DFT results

## Pd2AuCu3Sn6 (R3)
PET-MAD-S 1.6 (machine-learned potential) results
volume of the conventional unit cell (hexagonal axes, 36 atoms): 717.6 Å³
volume per atom: 19.93 Å³

## AsSb₃Se₃Te₃ (Cm)
PBE+D3(BJ) results
volume of the conventional unit cell (20 atoms): 567.9 Å³

## FeNiSi₈ (Cmmm)
DFT (r2SCAN) results
volume of the conventional unit cell (Z = 2): 282.6 Å³
volume per atom: 14.13 Å³

## In₂Nb₃Br₉ (C2/m)
r2SCAN+rVV10 results
unit cell volume (Z = 4): 1594 Å³

## NiH₃AsO₆ (P6₃)
r2SCAN+rVV10 results
volume of the conventional unit cell (22 atoms): 184.4 Å³

## ScIn2GaN4 (Pmm2)
r2SCAN+D3(BJ)-ATM results
unit-cell volume: 91.83 Å³
number of formula units Z: 1

## Ti₈HfVGe₆ (I4̄2m)
PET-OMat-S (machine-learned potential) results
cell volume: 517.7 Å³
number of atoms in the cell: 32
volume per atom: 16.18 Å³

## TiTaAl4 (Amm2)
MS-PBEl results
cell volume (Z = 2): 191.4 Å³
volume per atom: 15.95 Å³

## AlP (P-6m2)
GFN1-xTB (tight binding) results
cell volume V (Z = 1): 36.34 Å³
volume per atom: 18.17 Å³

## perovskite-type Sc₃BIn
PET-OMAD-S (machine-learned potential) results
unit cell volume (Z = 1): 99.62 Å³

## Sn₉Pb₃O₁₆ (C222)
MACE-MPA-0 (machine-learned potential) results
cell volume V: 1028 Å³
number of atoms in the cell: 56

## Zr4Si4SeS3 (I4mm)
DFT-PBEsol results
unit cell volume: 407.4 Å³
number of formula units Z: 2

## MgNi₂Al (Fm3̄m)
DFT (r2SCAN) results
unit cell volume (16 atoms): 200.8 Å³
volume per atom: 12.55 Å³

## PbCdSTe (P4/mmm)
DFT-PBE results
unit cell volume (4 atoms): 114.6 Å³
volume per atom: 28.64 Å³

## Sr₄Al₅La (P4/mmm)
DFT-PBEsol results
unit cell volume: 287.8 Å³
number of formula units Z: 1
volume per atom: 28.78 Å³

## CaInZnSi₂ (I4̄m2)
DFT-PBEsol results
volume of the conventional unit cell (Z = 2): 205.3 Å³

## CrB-type ThPt
MACE-MPA-0 (machine-learned potential) results
cell volume V (8 atoms): 196.7 Å³

## Nb₃NiSi₂ (I4/mmm)
DFT (r2SCAN) results
volume of the unit cell (24 atoms): 361.2 Å³

## BaSrCd₂ (R3m)
PET-OMat-S (machine-learned potential) results
remark: doubtful: it relaxed to a cell whose proportions differ from the given one's by over 8%
volume of the conventional unit cell (hexagonal axes): 532.3 Å³
number of formula units Z: 3
volume per atom: 44.36 Å³

## In₃GaSb₄ (P4̄3m)
DFT-PBEsol results
unit cell volume: 264.6 Å³
number of formula units Z: 1

## Rb₂LiRhBr₆ (P3̄m1)
DFT-PBEsol results
volume of the conventional unit cell (10 atoms): 292.9 Å³
volume per atom: 29.29 Å³

## InAl (R3̄m)
DFT-PBE results
volume of the unit cell (hexagonal axes): 133.7 Å³
number of formula units Z: 3

## ordered Sn₀.₂₅Ge₀.₇₅ (R3m)
PET-OMAD-S (machine-learned potential) results
conventional cell volume (hexagonal axes, 12 atoms): 308.4 Å³

## La2CoCu3 (Pmm2)
DFT (r2SCAN) results
unit cell volume (6 atoms): 122.9 Å³